DFT-r2SCAN run on Ru2B3 (P63/mmc, hexagonal), dilute O dopant on a B site (O_B) finished: solution energy referenced to the solute chemical potential at saturation = 5.41 eV, volume change = 3.8 Å³ per solute atom
r²SCAN+U run on Rb2MnP4O12 (P21/c, monoclinic) finished: net magnetic moment μ = 0.0 μB per atom
DFT-r2SCAN run on Mo2Cr3C2 (C2/m, monoclinic) finished: Curie temperature T_C = 68 K, T_ord (mean field) = 85 K, Θ_CW = 85 K, bandwidth of the spin-wave dispersion = 112 meV
DFT-r2SCAN run on Hf6Sn2Ge (P-62m, hexagonal) finished: E_form = -0.5 eV/atom
r²SCAN+U run on Ag2CoScF7 (Imma, orthorhombic) finished: dE_g/dP = 18.3 meV/GPa, calculated band gap volume deformation potential = -1.35 eV, calculated change in the smallest direct energy gap per unit volumetric strain = -1.35 eV, fractional change in magnetic moment per fractional change in volume = 0.00, bulk modulus (K) = 73.9 GPa
DFT-r2SCAN run on Zr6RhAu (Pm-3, cubic) finished: Fermi-level DOS including spin-orbit effects = 1.26 per eV per atom
DFT-r2SCAN run on HfTa2Rh3Zn6 (Cmm2, orthorhombic) finished: average volume per atom = 15 Å³ per atom
DFT-r2SCAN run on Nb3Fe8Al (P3m1) finished: modulus of rigidity = 86.5 GPa, modulus of elasticity in tension = 220 GPa, Poisson coefficient = 0.27, ρ = 7.79 g/cm³, bulk modulus (K) = 162 GPa, universal anisotropy index A^U = 0.14
DFT-r2SCAN run on MoCrAl3Si (C2, monoclinic) finished: mean formation energy of a set of vacancies = 2.11 eV
DFT-HSE06 run on indium gallium zinc oxide (InGaZnO4) (P2/m, monoclinic), pair made of a Sn dopant on a Ga site and an Al dopant on a Zn site (Sn_Ga–Al_Zn), alloy with ordered site occupancy finished: total spin moment for q = +2 = 0 Bohr magnetons
SCAN+rVV10 run on SrMgLaIn (P4mm, tetragonal) finished: E_form = -0.4 eV/atom
DFT (LDA) run on CdSiN2 (I-42d), -1.2% biaxial strain in the (001) plane finished: minimum optical phonon frequency ω_min at the Γ point (imaginary modes negative) = 129.2 1/cm, mean electronic dielectric constant ε_∞ = 5.679, orientationally averaged refractive index in the long-wavelength limit = 2.383, birefringence Δn (n_e − n_o) = -0.071